We ran r²SCAN with HSE06 band edges on the Mg vacancy in Mg2TaN3 [C2/m] (site 2d at 0 0.5 0.5, in the growth that favours it most) and found that its defect formation energy at the valence band maximum (q = +4) is 2.14 eV and its defect formation energy at the valence band maximum (q = -2) is 5.09 eV.

We ran r²SCAN+U on Ba2V3O8(OH) [P21/m] and found that its B0 is 82 GPa.

When p-type carriers in Ge2As2Te5 [P-3m1] is calculated with HSE06 with spin–orbit coupling, the Seebeck coefficient at 300 K and a carrier concentration of 1e+18 cm⁻³ is 488 μV K⁻¹, the Seebeck coefficient at 300 K and a carrier concentration of 1e+19 cm⁻³ is 301 μV K⁻¹, the Seebeck coefficient at 300 K and a carrier concentration of 1e+20 cm⁻³ is 157 μV K⁻¹ and the Seebeck coefficient at 300 K and a carrier concentration of 1e+21 cm⁻³ is 44 μV K⁻¹.

When Rb2SiAs2 [Ibam] (at 300 K) is calculated with r²SCAN+rVV10, the phonon frequency below which 50% of the heat is carried is 33 1/cm and the phonon frequency below which 90% of the heat is carried is 165 1/cm.

We ran r²SCAN+U on CaMg14NiO16 [P4/mmm] and found that its E_above_hull is 38 meV per atom and its density is 3.75 g/cm³.

We ran r²SCAN+rVV10 on a (100)-oriented Ga(NO2)(NO3)4 surface [C2] and found that its surface energy is 0.21 J/m^2.

When FrTl3Cl8 [P-3m1] is calculated with HSE06 hybrid DFT, the computed Eg^dir is 3.11 eV, the bandgap calculated with spin–orbit coupling (SOC) is 2.97 eV and the computed lowest direct bandgap including spin-orbit interaction is 3.07 eV.

We ran r2SCAN meta-GGA on AgPd2Se3 [P-3m1] and found that its mean atoms-in-molecules (AIM) basin volume for Ag is 20.2 Å³, its mean atoms-in-molecules (AIM) basin volume for Pd is 16.9 Å³ and its mean atoms-in-molecules (AIM) basin volume for Se is 23.1 Å³.